Simulation summary

- Ta4Mo3 (No. 12): GGA-PBEsol ρ(300 K) with SOC for 8 nm × 8 nm wire 14.3 μΩ cm